Simulation summary

orthorhombic Th₂SeS₃ (Pmc2₁) / rev-vdW-DF2 / net magnetisation per formula unit: 0.00 Bohr magnetons
hexagonal LaFe₂O₃N (P6₃22) / GGA-PBE / net magnetisation per formula unit: 0.00 Bohr magnetons
rhombohedral Tl₂CoMnO₆ (R3) / r²SCAN+U / net magnetisation per formula unit: 6.0 Bohr magnetons
orthorhombic SrMnO₂Cl (Cmcm) / r²SCAN+U / net magnetisation per formula unit: 0.00 Bohr magnetons
tetragonal Sc₂CoGa (P4/mmm) / r²SCAN (remark: other calculations of this phase find no net moment) / net magnetisation per formula unit: 0.78 Bohr magnetons
monoclinic VMo₂S₄ (C2/m) / r²SCAN / net magnetisation per formula unit: 0.00 Bohr magnetons
MnFeC2O6 (R-3) / AM05+U (remark: another spin order may be lower) / net magnetisation per formula unit: 9.0 Bohr magnetons
tetragonal Ti₂Os (I4/mmm) / GGA-PBE / net magnetisation per formula unit: 0.00 Bohr magnetons
tetragonal Cu₃Te₂ (P4/nmm) / r²SCAN / net magnetisation per formula unit: 0.00 Bohr magnetons
Mn₅Si₃O₁₂ garnet / HSEsol / net magnetisation per formula unit: 23.0 Bohr magnetons
triclinic Bi₈Ir₇SiO₃₂ (P1) / r²SCANh (remark: the magnetic order is undecided) / net magnetisation per formula unit: 4.00 Bohr magnetons
triclinic La₁₂Mn₃Al₄Se₂₈ (P1) / r²SCAN+rVV10 / net magnetisation per formula unit: 3.00 Bohr magnetons
monoclinic Mn₂VO₅ (C2/c) / r²SCAN+U / net magnetisation per formula unit: 0.00 Bohr magnetons
MnCl3 (P3212) / r²SCAN+rVV10 (remark: not the ground state) / net magnetisation per formula unit: 4.0 Bohr magnetons
orthorhombic scandium sesquiselenide (Fddd) / r²SCAN / net magnetisation per formula unit: 0.00 Bohr magnetons
monoclinic Er₄Mg₇Ge₆ (C2/m) / r²SCAN (remark: 4f moments left out) / net magnetisation per formula unit: 0.00 Bohr magnetons
tetragonal Na₂CdS₂ (P4₂/nmc) / r²SCAN / net magnetisation per formula unit: 0.00 Bohr magnetons
monoclinic RbLuF₄ (P2₁/c) / r²SCAN / net magnetisation per formula unit: 0.00 Bohr magnetons
tetragonal Rb₂ZnSnTe₄ (I4̄2m) / r²SCAN+rVV10 / net magnetisation per formula unit: 0.00 Bohr magnetons
Ti2NbCd3 (Amm2) / r²SCAN / net magnetisation per formula unit: 0.00 Bohr magnetons
monoclinic Na₃LaAl₂P₄ (P2/m) / r²SCAN / net magnetisation per formula unit: 0.00 Bohr magnetons
cubic In₇GaSb₈ (F4̄3m) / r²SCAN+rVV10 / net magnetisation per formula unit: 0.00 Bohr magnetons
D022 NbPd₃ / LDA / net magnetisation per formula unit: 0.00 Bohr magnetons
Cr3Ni3Pd (I4/mmm) / r²SCAN (remark: the magnetic order is undecided) / net magnetisation per formula unit: 0.78 Bohr magnetons